Simulation summary

1. Ni3Pd (space group I4/mmm): GGA-PBEsol unit-cell volume 184.6 Å³, number of formula units Z 4, volume per atom 11.54 Å³
2. ZrNb3 (space group Fm-3m): r²SCAN cell volume 304.8 Å³, number of atoms in the cell 16